Simulation summary

DFT (PBEsol) gives MgZnO2 in P-4m2 a unit cell volume of 47.28 Å³ and a number of formula units Z of 1.
rVV10 gives HfPt2S2Se4 in P3m1 a unit cell volume (9 atoms) of 202.7 Å³.
PBE+D3(BJ) gives W3MoSe3S3Te2 in No. 6 a unit cell volume of 240.8 Å³, a number of atoms in the cell of 12 and a volume per atom of 20.07 Å³.
DFT (r2SCAN) predicts that HfSnO4 in No. 65 has a unit cell volume of 148.2 Å³ and a number of formula units Z of 2.
PET-OMAD-S (machine-learned potential) gives ScTiGa2 in No. 25 a unit cell volume of 71.54 Å³ and a number of atoms in the cell of 4.
DFT (r2SCAN) predicts that Hf2Nb4Pt in No. 139 has a unit cell volume of 258.4 Å³ and a number of formula units Z of 2.
hybrid DFT (HSE06) gives NbNi3 in No. 69 a unit cell volume (Z = 4) of 191.0 Å³.
DFT (r2SCAN) gives Ca4EuO5 in No. 139 a unit cell volume of 286.4 Å³, a number of formula units Z of 2 and a volume per atom of 14.32 Å³.
DFT (PBEsol) predicts that Ti8InPbSn2 in No. 44 has a unit cell volume of 429.1 Å³, a number of atoms in the cell of 24 and a volume per atom of 17.88 Å³.
r²SCAN+U predicts that FeGa2O3(PO4) in No. 8 has a unit cell volume of 248.2 Å³ and a number of formula units Z of 2.
DFT (PBEsol) gives CoAu2Cu in C2/m a unit cell volume (8 atoms) of 114.4 Å³ and a volume per atom of 14.31 Å³.
r²SCAN+D4 predicts that silver sulfide in No. 63 has a unit cell volume of 234.8 Å³, a number of formula units Z of 4 and a volume per atom of 19.57 Å³.
PET-OMat-S (machine-learned potential) predicts that In2AsSb in No. 31 has a unit cell volume (8 atoms) of 263.5 Å³ and a volume per atom of 32.94 Å³.
DFT (PBEsol) predicts that Sc5AlN6 in No. 10 has a unit cell volume of 128.5 Å³ and a number of formula units Z of 1.
revTPSS predicts that Rh7B3 in No. 186 has a unit cell volume of 228.0 Å³ and a number of formula units Z of 2.
PET-OMat-S (machine-learned potential) predicts that Cs2PbGeI6 in No. 225 has a unit cell volume (Z = 4) of 1905 Å³ and a volume per atom of 47.62 Å³.
MS1 gives InGaS2 in No. 140 a unit cell volume of 381.7 Å³ and a number of atoms in the cell of 16.
DFT (PBEsol) predicts that Al4InN5 in No. 166 has a unit cell volume (hexagonal axes, 30 atoms) of 273.9 Å³.
rev-vdW-DF2 gives W4S3Te5 in No. 8 a unit cell volume of 550.7 Å³ and a number of formula units Z of 2.
r²SCAN+rVV10 predicts that NaLiMg3S4 in No. 156 has a unit cell volume of 186.6 Å³ and a number of atoms in the cell of 9.
hybrid DFT (HSE06) predicts that AgNi2AlO4 in No. 121 has a unit cell volume (16 atoms) of 189.9 Å³.
DFT (r2SCAN) predicts that MnRh3P in No. 129 has a unit cell volume of 139.2 Å³ and a number of atoms in the cell of 10.
PET-OMat-S (machine-learned potential) gives ZrSi2C3 in Imm2 a unit cell volume of 147.4 Å³ and a number of atoms in the cell of 12.
DFT-LDA predicts that B2NP in No. 187 has a unit cell volume of 47.23 Å³ and a number of formula units Z of 1.